formula	symmetry	case	theory	remark	result
ScNbFe$_4$	F$\bar{4}$3m	-	r²SCAN	-	interband imaginary permittivity ε″ at 3 eV 18; interband imaginary permittivity ε″ at 5 eV 10
CaPd$_4$O$_8$	R$\bar{3}$m	under biaxial strain of +1.5% in the (0001) plane	PBEsol	-	E$_{strained}$ − E$_{unstrained}$ 4.465 meV per atom; half-trace of the in-plane stress tensor (compression negative) 3.289 GPa
YCuSc4S8	R3m	-	r²SCAN	-	electric field gradient (EFG) V$_{zz}$ at yttrium nuclei -1.28 ×10²¹ V/m²; η$_Q$(Y) 0.00; electric field gradient (EFG) V$_{zz}$ at copper nuclei 0.21 ×10²¹ V/m²; η$_Q$(Cu) 0.00; magnitude of C$_Q$(Cu) 1.10 MHz; highest-frequency Cu NQR line 0.551 MHz
Mn4SnSe8	R-3m	-	r²SCAN	-	K$_0$ 33 GPa
Tl$_3$In$_2$GaI$_6$	C2/m	-	r²SCAN+rVV10	-	E$_{hull}$ 64 meV per atom; energy of cohesion 2.55 eV per atom; mass per unit volume 5.75 g/cc; ΔH$_f$ (incl. SOC) -0.498 eV per atom
Na$_2$ZrO$_3$	Cmmm	-	PBEsol	doubtful	hole effective mass m$_h$* harmonically averaged over directions 1.303 m_0
C4H8N2O3	P21	at 1 GPa	HSE06+BSE	-	lowest direct exciton binding energy 2.809 eV; first bright exciton energy E$_X$ 5.201 eV; refractive index at 589 nm including excitonic effects 1.729
MoRu2Zn	P4/mmm	-	r²SCAN	-	volume-normalised absorption cross-section of a small spherical particle in water over 400–700 nm 7.6 μm²/μm³; volume-normalised absorption cross-section of a small spherical particle in water over 700–1350 nm 3.3 μm²/μm³
NaLiPo	P4/nmm	-	r²SCAN+rVV10 shifted to the HSE06 gap	-	computed absorption threshold measured from the band-gap energy 0.06 eV; direct-transition absorption onset at α = 10 × 10⁴ cm⁻¹ 3.14 eV; direct optical absorption coefficient α at λ = 589 nm 1.6 per μm; maximum theoretical PV efficiency for a 0.5-micrometer-thick absorber (direct absorption only) 21.3 %
Nb$_2$FeRu$_5$B$_2$	P4/mbm	-	r²SCAN	-	boron 2p occupation number per atom 2.5; occupied B 2p band centre relative to E$_F$ -4.52 eV
CaZn$_2$Br$_6$·6H$_2$O	C2/m	-	r²SCAN+rVV10	-	electron effective mass along the b axis 0.39 m_0; conduction-band effective mass along the [101] axis 0.39 m_0; electron effective mass at 2° from [10$\bar{1}$] 0.44 m_0
La$_2$RhRuO$_8$	P$\bar{1}$	-	r²SCAN	-	lanthanum 5d occupation number per atom 1.1; lanthanum 5d band centre (filled states only, valence band top at zero) -3.36 eV; lanthanum 4f occupation number per atom 0.2; lanthanum 4f band centre (filled states only, valence band top at zero) -2.32 eV; rhodium 4d occupation number per atom 6.7; rhodium 4d band centre (filled states only, valence band top at zero) -4.35 eV